Simulation summary

Sc2RuMg (space group P4/mmm), at 1.5 GPa by AM05 => wavenumber of the lowest-lying optical phonon at the Brillouin zone centre (negative if imaginary) 141.0 1/cm
Zn6TeS4Se (space group Cm) by r2SCAN => wavenumber of the lowest-lying optical phonon at the Brillouin zone centre (negative if imaginary) 61.20 1/cm, relative permittivity εr (electronic contribution, averaged over directions) 5.981, n∞ (orientational average) 2.446
BaSrAuSb (space group F-43m) by LDA => wavenumber of the lowest-lying optical phonon at the Brillouin zone centre (negative if imaginary) 56.54 1/cm
Sc2AlN3 (space group I4/mmm), at 1.5 GPa by r2SCAN => wavenumber of the lowest-lying optical phonon at the Brillouin zone centre (negative if imaginary) 49.51 1/cm
AgMgVSO3 (space group P1) by r2SCAN => wavenumber of the lowest-lying optical phonon at the Brillouin zone centre (negative if imaginary) 58.90 1/cm
Ga4Si (space group I4/m) by HSE06 => wavenumber of the lowest-lying optical phonon at the Brillouin zone centre (negative if imaginary) 53.13 1/cm
In4LaY (space group F-43m) by HSE06 => wavenumber of the lowest-lying optical phonon at the Brillouin zone centre (negative if imaginary) 36.74 1/cm
MgAgPdZn (space group F-43m) by MACE-MPA-0 (machine-learned potential) => wavenumber of the lowest-lying optical phonon at the Brillouin zone centre (negative if imaginary) 95.72 1/cm